r2SCAN meta-GGA gives Sc4Pd5Pt (C2/m) an unscreened free-electron (Drude) plasma energy of 3.90 eV, a lowest principal unscreened plasma frequency of 3.36 eV, a lowest bulk plasmon energy of 10.18 eV, a −ε1/ε2 at 633 nm of 0.07, a solar energy absorption of an opaque layer of 43 % and a visible light transmittance of a 10 nm film of 33 %.

r2SCAN+rVV10 and r2SCAN predicts that HgCdTe2 (I-42d) has a single-crystal elastic constant C11 of 53.2 GPa, a single-crystal elastic constant C12 of 38.0 GPa, a single-crystal elastic constant C13 of 38.1 GPa, a single-crystal elastic constant C33 of 53.5 GPa, a single-crystal elastic constant C44 of 19.5 GPa and a single-crystal elastic constant C66 of 19.5 GPa.